Simulation summary

According to Stillinger-Weber (force field), trigonal Hg6S2Se3Te in #156 has a cell volume of 334.5 Å³ and a number of formula units Z of 1.
At the r²SCAN level, cubic RuRhZnSn in #216 shows a cell volume of 237.8 Å³, a number of formula units Z of 4 and a volume per atom of 14.86 Å³.
At the BLYP level, zincblende boron phosphide shows a cell volume (Z = 4) of 99.98 Å³ and a volume per atom of 12.50 Å³.
At the PET-OMat-S (machine-learned potential) level, Ga2Al3N2As3 in Cm shows a cell volume (Z = 2) of 356.7 Å³ and a volume per atom of 17.84 Å³.